DFT results

1. Ca3Al3SbSi2O14 in P321: r²SCAN with spin–orbit coupling spin-splitting energy ΔE (VB) 11 meV, conduction-band spin splitting Δc 0.00 meV
2. BaIn2O4 in P21/c: r²SCAN+D4 ΔEf -2.20 eV atom⁻¹
3. Sc4Co3Ru in P4/mmm: DFT-r2SCAN normalized volume derivative of the magnetic moment, (V/M)(dM/dV) 2.04, modulus of hydrostatic compression 106 GPa
4. ZnIn2SeS3 in P2/m: DFT-HSE06 calculated VBM–CBM gap 2.39 eV
5. orthorhombic Bi2SiO5 in Cmc21: DFT-r2SCAN r2SCAN-calculated ε_inf 4.55
6. Mg2Sc2MnS6 in C2/m: DFT-HSE06 calculated VBM–CBM gap 2.14 eV
7. Zr3P4 in I-43d: PET-OMat-S (machine-learned potential) (remark: without LO-TO splitting) highest optical phonon frequency at Γ 311 cm⁻¹
8. C15H12AgN3O3S in P-1: r²SCAN+rVV10 E_above_hull 347 meV per atom, energy of cohesion 4.98 eV atom⁻¹, crystallographic density Dx 1.99 g/cm3
9. Ba2Pd4In3Sn in P-4m2: DFT-r2SCAN average Bader charge of Ba 1.29 e, average Bader charge of Pd -0.87 e, average Bader charge of In 0.28 e, average Bader charge of Sn 0.09 e
10. PdPt7Bi2As2 in I4/mmm: DFT-r2SCAN average volume of palladium atoms by Bader partitioning 14.0 Å3, average volume of platinum atoms by Bader partitioning 19.6 Å3, average volume of bismuth atoms by Bader partitioning 23.9 Å3, average volume of arsenic atoms by Bader partitioning 18.0 Å3
11. Na2MnCrSe4 in P2/m: DFT-r2SCAN μ_Mn 4.01 Bohr magnetons, μ_Cr 2.95 Bohr magnetons
12. CdHgOSe in Pca21, (100) surface, 10.0 Å film: HSE12s+SOC calculated min. direct gap 1.244 eV